MgCdTe2 (R3m) | r2SCAN+D3(BJ) | unit-cell volume (hexagonal axes, 12 atoms): 404.8 Å³ | volume per atom: 33.74 Å³
Hg2SeS (P-4m2) | Stillinger-Weber (force field) | unit-cell volume (4 atoms): 106.3 Å³ | volume per atom: 26.58 Å³
Sr3CaIrO6 (No. 167) | r²SCAN | unit-cell volume (hexagonal axes): 941.8 Å³ | number of formula units Z: 6
KLu2NbO6 (No. 12) | PBE0+SOC | unit-cell volume: 539.8 Å³ | number of formula units Z: 4
SnAsTe3 (No. 160) | optB86b-vdW | unit-cell volume (hexagonal axes, Z = 3): 443.4 Å³ | volume per atom: 29.56 Å³
trirutile NiSb2O6 | r2SCAN+U | unit-cell volume (Z = 2): 201.1 Å³
Ta3C2 (No. 63) | HISS | unit-cell volume (20 atoms): 245.1 Å³
C12H10BrCuN6 (No. 2) | r2SCAN+rVV10 | unit-cell volume (60 atoms): 615.0 Å³